PBEsol with the coupling to phonons predicts that PdSb2 [Pa-3] has a γ of 2.83 mJ/(mol K²).